{"compound": "K4(Se2)(SeH)2", "space_group": "C2/m", "method": "r²SCAN+rVV10", "energy above hull [meV/atom]": 35, "cohesive energy [eV/atom]": 2.82, "density [g/cm³]": 2.82}
{"compound": "CsGaSbH", "space_group": "P3m1", "method": "r²SCAN+rVV10", "energy above hull [meV/atom]": 0.0, "cohesive energy [eV/atom]": 2.67, "density [g/cm³]": 4.87, "formation energy with spin-orbit coupling [eV/atom]": -0.440}
{"compound": "barium titanium germanate", "space_group": "P4bm", "experiment": "density 4.89 g/cm³ (fresnoite type, powder, X-ray)", "method": "DFT (r2SCAN)", "energy above hull [meV/atom]": 9, "cohesive energy [eV/atom]": 5.71, "density [g/cm³]": 4.80}
{"compound": "CaCdCoF6", "space_group": "P-31c", "method": "r²SCAN+U", "energy above hull [meV/atom]": 71, "density [g/cm³]": 4.35}
{"compound": "NaSnSbTe3", "space_group": "P3m1", "method": "r²SCAN+rVV10", "energy above hull [meV/atom]": 0.0, "cohesive energy [eV/atom]": 2.93, "density [g/cm³]": 5.68, "formation energy with spin-orbit coupling [eV/atom]": -0.439}
{"compound": "Ca3SbP", "space_group": "P21/c", "method": "r²SCAN+rVV10", "energy above hull [meV/atom]": 29, "cohesive energy [eV/atom]": 3.86, "density [g/cm³]": 3.24, "formation energy with spin-orbit coupling [eV/atom]": -1.259}
{"compound": "NaCuThSe3", "space_group": "Cmcm", "method": "r²SCAN+rVV10", "energy above hull [meV/atom]": 2, "cohesive energy [eV/atom]": 4.72, "density [g/cm³]": 6.21, "formation energy with spin-orbit coupling [eV/atom]": -1.434}
{"compound": "CsNaNiH6", "space_group": "P312", "method": "DFT (r2SCAN)", "energy above hull [meV/atom]": 63, "cohesive energy [eV/atom]": 2.47, "density [g/cm³]": 2.61}
{"compound": "Ag2HgAuI6", "space_group": "P1", "method": "r²SCAN+rVV10", "energy above hull [meV/atom]": 58, "cohesive energy [eV/atom]": 2.13, "density [g/cm³]": 6.55, "formation energy with spin-orbit coupling [eV/atom]": -0.157}
{"compound": "Cd4Be3Si3O12S", "space_group": "P-43n", "method": "DFT (r2SCAN)", "energy above hull [meV/atom]": 0.0, "cohesive energy [eV/atom]": 5.32, "density [g/cm³]": 4.30}
{"compound": "C8H20F4O4Te", "space_group": "P21", "method": "r²SCAN+rVV10", "energy above hull [meV/atom]": 208, "cohesive energy [eV/atom]": 4.00, "density [g/cm³]": 1.92, "formation energy with spin-orbit coupling [eV/atom]": -0.596}
{"compound": "Ba2TcF8", "space_group": "C2/m", "method": "DFT (r2SCAN)", "energy above hull [meV/atom]": 44, "cohesive energy [eV/atom]": 5.02, "density [g/cm³]": 4.37}
{"compound": "NaBaAgGeS4", "space_group": "I-4", "method": "DFT (r2SCAN)", "energy above hull [meV/atom]": 3, "cohesive energy [eV/atom]": 3.88, "density [g/cm³]": 3.99}
{"compound": "InCrSbO6", "space_group": "P42nm", "method": "r²SCAN+U", "energy above hull [meV/atom]": 69, "density [g/cm³]": 6.30, "formation energy with spin-orbit coupling [eV/atom]": -1.833}
{"compound": "Ba2TeO5", "space_group": "C2", "method": "DFT (r2SCAN)", "energy above hull [meV/atom]": 101, "cohesive energy [eV/atom]": 4.77, "density [g/cm³]": 4.91, "formation energy with spin-orbit coupling [eV/atom]": -2.189}
{"compound": "ThTeS", "space_group": "Pnma", "method": "r²SCAN+rVV10", "energy above hull [meV/atom]": 0.0, "cohesive energy [eV/atom]": 5.95, "density [g/cm³]": 8.25, "formation energy with spin-orbit coupling [eV/atom]": -1.968}